Computed values

Crystal; Symmetry; Theory; Result
rhombohedral Sn3Bi2Se6; R-3m; r2SCAN+rVV10; "layer electron affinity 4.93 eV; layer thickness between outermost nuclei 17.43 Å; layer strain when freed -0.2 %; layer spacing in the crystal 20.15 Å; shortest contact between layers 3.66 Å"
triclinic LiPdI4O12; P-1; r2SCAN+rVV10; "layer electron affinity 5.10 eV; layer thickness between outermost nuclei 6.93 Å; layer spacing in the crystal 8.30 Å; shortest contact between layers 2.83 Å"
monoclinic CsPCl4; C2/m; r2SCAN+rVV10; "layer electron affinity 2.55 eV; layer thickness between outermost nuclei 7.90 Å; layer spacing in the crystal 10.41 Å; shortest contact between layers 3.55 Å"